First-principles data

PuCuPF in P4/nmm | r2SCAN | unit cell volume (8 atoms): 124.2 Å³
O6 Si2 Sn1 in C2 | SevenNet-0 (machine-learned potential) | cell volume V (Z = 2): 270.0 Å³
lithium metaaluminate in P63/mmc | SevenNet-0 (machine-learned potential) | conventional cell volume (8 atoms): 80.25 Å³
Ga2 Pd1 Rh1 in C2/m | r2SCAN | unit-cell volume (16 atoms): 225.6 Å³ | volume per atom: 14.10 Å³
Ge1 Si5 Sn2 in Cmm2 | GFN1-xTB (tight binding) | unit cell volume: 377.9 Å³ | number of formula units Z: 2
Ni1 Pd1 Si4 in R-3m | PBE | cell volume (hexagonal axes): 269.8 Å³ | number of atoms in the cell: 18 | volume per atom: 14.99 Å³
WIr3O8 in R-3 | LDA | volume of the unit cell (hexagonal axes): 347.1 Å³ | number of atoms in the cell: 36
Cd1 Mg14 Sb1 in P-6m2 | r2SCAN | conventional cell volume: 355.3 Å³ | number of atoms in the cell: 16